compound & symmetry & system & theory & remark & result & expt. \\
\hline
Y$_{2}$LaCaSb$_{4}$ & P2/m & - & r2SCAN+rVV10 & - & energy above the convex hull 52 meV/atom; cohesive energy of the solid 4.59 eV atom⁻¹; N(E$_{F}$) 0.40 per eV per atom; unrenormalized Sommerfeld coefficient γ$_{0}$ 7.60 mJ/(mol K²); crystal density 5.55 g/cm3; formation enthalpy with spin-orbit coupling -1.311 eV atom⁻¹ & - \\
PtCoRhTa & Pmmm & - & PBEsol+DMFT & - & Sommerfeld coefficient γ 12.884 mJ/(mol K²) & - \\
Al$_{2}$Ir$_{2}$Ba & P4/nmm & - & r²SCAN & - & energy above the convex hull 166 meV/atom; cohesive energy of the solid 5.36 eV atom⁻¹; N(E$_{F}$) 0.43 per eV per atom; unrenormalized Sommerfeld coefficient γ$_{0}$ 5.05 mJ/(mol K²); crystal density 9.51 g/cm3; formation enthalpy with spin-orbit coupling -0.639 eV atom⁻¹ & - \\
rock salt BaO & - & - & r²SCAN & - & Grüneisen parameter at 300 K 1.792; heat capacity at 300 K under constant pressure 48.02 J/(mol K); S at 298.15 K 72.18 J/(mol K) & Grüneisen parameter = 1.56, heat capacity = 45.26 J/(mol K) (298 K), standard entropy = 72 J/(mol K) (298.15 K) \\
Tl$_{3}$Sm & Pm$\bar{3}$m & - & r²SCAN & 4f levels left out & energy above the convex hull 0.0 meV/atom; N(E$_{F}$) 0.47 per eV per atom; unrenormalized Sommerfeld coefficient γ$_{0}$ 4.40 mJ/(mol K²); crystal density 11.74 g/cm3; formation enthalpy with spin-orbit coupling -0.396 eV atom⁻¹ & formation enthalpy = -37.91 kcal/mol, or -0.411 eV/atom (AuCu3 type, 298 K, DTA) \\
Y4Sb3 & I-43d & - & r2SCAN+rVV10 & - & energy above the convex hull 34 meV/atom; cohesive energy of the solid 4.89 eV atom⁻¹; N(E$_{F}$) 0.62 per eV per atom; unrenormalized Sommerfeld coefficient γ$_{0}$ 10.22 mJ/(mol K²); crystal density 6.17 g/cm3; formation enthalpy with spin-orbit coupling -1.207 eV atom⁻¹ & - \\
Sc2Co3Ir3B4 & P6/mmm & +3.38% shear strain between [1-100] and [0001] & PBEsol+DMFT & - & Sommerfeld coefficient γ 28.51 mJ/(mol K²) & - \\
AlPd & R$\bar{3}$m & - & r²SCAN & - & direction-averaged CLTE at 300 K 12.90 ppm/°C; Grüneisen parameter at 300 K 2.449; heat capacity at 300 K under constant pressure 47.96 J/(mol K); S at 298.15 K 65.30 J/(mol K) & - \\